Calculated properties

At the DFT-r2SCAN level, SrTaSO7 (space group P-1, #2) shows a net moment per formula unit of 0.00 μB.
According to DFT-r2SCAN, Na2RhO3 (space group C2/m) (remark: the magnetic order is undecided) has a magnetic moment of 1.00 μB per formula unit.
At the r2SCAN+rVV10 level, Cs2SiAsP (space group P-1, #2) shows a total spin moment of 0.00 μB/formula unit.
According to r2SCAN+U, CrF2 (space group P-1, #2) has a total spin moment of 0.00 μB per formula unit.
According to DFT-r2SCAN, CaLaPd2 (space group Pmc2_1, #26) has a magnetic moment per formula unit of 0.00 μB.
According to DFT-PBE, TaWB (space group Cmcm, #63) has a magnetic moment of 0.00 μB per formula unit.
According to DFT-r2SCAN, Cr2GeC MAX phase has a total magnetic moment of 0.00 μB per formula unit.
According to r2SCAN+rVV10, YBiNb2O8 (space group C2, #5) has a total spin moment of 0.00 μB per formula unit.